DFT results

formula, space group, system, functional, remark, result
Zn2I5Cl, Pmma, -, r2SCANh, -, static permittivity 6.3
Fe7Al4Ge6, Im-3m, -, DFT (r2SCAN), -, states at the Fermi level per eV per atom of its element (Fe 3d) 0.66; states at the Fermi level per eV per atom of its element (Al 3p) 0.052; states at the Fermi level per eV per atom of its element (Ge 4s) 0.013; states at the Fermi level per eV per atom of its element (Ge 4p) 0.069
C11H12AgBrN2, P-1, -, r2SCAN+rVV10, -, elastic constant (C24) 4.3 GPa; elastic constant (C25) -1.1 GPa; elastic constant (C26) -0.3 GPa; elastic constant (C34) 4.6 GPa; elastic constant (C35) 1.7 GPa; elastic constant (C36) 0.4 GPa
B3PAsSb, Cm, -, PET-OMAD-S (machine-learned potential), -, bulk modulus 135 GPa
Ba2ZnO3, C2/c, vacancy on the zinc sublattice, hybrid DFT (HSE06), -, transition level above valence band (+1/0) 0.74 eV; transition level below conduction band (+1/0) 3.67 eV; transition level above valence band (0/-2) 1.11 eV; transition level below conduction band (0/-2) 3.30 eV
Cd4Al3GaAs4O4, P1, -, MACE-MPA-0 (machine-learned potential), -, volume 19.5 Å³/atom
Ca3As2, R-3c, -, diffusion Monte Carlo on cohesion (with LDA's fixed nodes), -, cohesive energy by diffusion Monte Carlo 3.49 eV per atom
Y2AgAu4Ga3, P-4m2, -, DFT (r2SCAN), -, interband ε2 (0.5 eV) 94; interband ε2 (0.75 eV) 52; interband ε2 (1 eV) 28; interband ε2 (1.25 eV) 16; interband ε2 (1.5 eV) 17; interband ε2 (2 eV) 8.6
MgY2GeO6, R-3, -, HISS, doubtful, hole mass (harmonic mean over directions) 1.133 m_e
a-SnO2, -, "molybdenum incorporated on the tin site, averaged over sites", hybrid DFT (HSE06), this method failed its lab check; a learned potential made the glass; often metastable, transition level above valence band (+1/0) 2.88 eV; transition level below conduction band (+1/0) -0.60 eV
B20 cobalt monosilicide, P2_13, single nickel impurity atom, DFT (r2SCAN), it replaces Co, heat of solution at saturation -0.11 eV; change of volume 0.7 Å³ per solute atom
Sc3Fe2Si3, Cmcm, -, DFT (r2SCAN), -, shear modulus 85.1 GPa; Young's modulus 203 GPa; Poisson ratio 0.19; density 4.29 g/cm³; hydrostatic bulk modulus 109 GPa; universal anisotropy index 0.14
PdInGa5, P4/mmm, -, DFT (r2SCAN), -, mean Bader basin volume (Pd) 20.0 Å³; mean Bader basin volume (In) 21.2 Å³; mean Bader basin volume (Ga) 18.5 Å³
CaMgMo2N4, P21/m, -, DFT (r2SCAN), -, net moment 0.00 μB/atom
Sr5AuIn4, P4/mmm, -, DFT (r2SCAN), -, energy of formation -0.57 eV/atom
Sr2ZnSi, Amm2, -, DFT-PBEsol, doubtful, phonon-limited resistivity at 300 K 114.5 μΩ cm
CaAg2HgCl6, R3, -, r2SCAN+rVV10, -, energy above hull 36 meV/atom; cohesive energy 3.05 eV/atom; density 4.51 g/cm³; formation energy with spin-orbit coupling -1.323 eV/atom
brizziite (sodium metaantimonate), -, -, DFT (r2SCAN), -, quadrupole coupling size (Sb) 44.3 MHz; highest NQR line (Sb) 13.3 MHz; field gradient Vzz (O) 8.66 ×10²¹ V/m²; field gradient's asymmetry (O) 0.98; quadrupole coupling size (O) 5.36 MHz; highest NQR line (O) 1.42 MHz
WMoSSe3, Pmc2_1, "isolated sheet, number of layers: 2", r2SCAN+D3(BJ), -, cleavage energy 0.48 J/m2
Mg5In8Sn, I-4, -, DFT (r2SCAN), -, field gradient Vzz (Sn) -1.26 ×10²¹ V/m²; field gradient's asymmetry (Sn) 0.00
tetragonal barium molybdate(VI), -, -, r2SCAN+U, -, "electronic permittivity 3.38; lowest optical vibration 77 cm⁻¹; highest vibration at Γ, with the longitudinal shift 913 cm⁻¹; width of negative permittivity between 770 and 1250 cm⁻¹ 86.4 cm⁻¹"
half-Heusler MgCuSb, -, under biaxial strain of +1.5% in the (001) plane, DFT (LDA), -, "density of states within about 0.2 eV of the Fermi level 0.154 states/eV per atom; mean Fermi velocity 6.637 10⁵ m/s; energy relative to the unstrained cell 3.212 meV/atom; mean in-plane stress, positive in tension 1.738 GPa"
ZrB2C, R-3m, -, hybrid DFT (HSE06), -, volume 9.9 Å³/atom
BaPd2Ge3, Cmcm, -, DFT (r2SCAN), -, mean Bader charge (Ba) 1.31 e; mean Bader charge (Pd) -0.50 e; mean Bader charge (Ge) -0.10 e